{"formula": "AgSb(PO₄)₂", "sg": "P3̄", "xc": "r2SCAN", "me* (DOS) [m_e]": 0.55, "effective DOS Nc (T = 300 K) [cm^-3]": 1e+19, "gap to the next-higher conduction band [eV]": 1.61, "hole eff. mass [m_e]": 4.8, "mh* (DOS) [m_e]": 8.1, "effective density of states in the valence band at room temperature [cm^-3]": 5.8e+20}
{"formula": "LaNi₂Zn₂", "sg": "I4/mmm", "xc": "r2SCAN", "D(EF) [per eV per atom]": 0.55}